DFT results

Within r²SCAN+rVV10, amorphous In65Zn22Zr13 oxide (remark: a learned potential made the glass) is found to have a density of 6.367 g/cm³, a Young's modulus of 99.473 GPa, a mean coordination of the cations of 5.321, a mean bond length of 2.123 Å and a formation energy of -2.005 eV/atom.

Within GGA-PBEsol, KNa$_{8}$V$_{3}$O$_{3}$S$_{9}$ (space group P2$_{1}$) is found to have a density of 2.29 g/cm³ and an energy above competing phases of 7 meV/atom.

Within r²SCAN, WMo metallic glass (atomic ratio W:Mo = 64:36) (remark: a learned potential made the glass) is found to have a density of 15.448 g/cm³, a mean coordination of 12.908, a mean bond length of 2.889 Å and a formation energy of 0.407 eV/atom.

Within r²SCAN, Ca$_{11}$Al$_{14}$O$_{32}$ (space group C2) is found to have a density of 2.56 g/cm³, an energy above competing phases of 14 meV/atom and a cohesive energy of 6.18 eV/atom.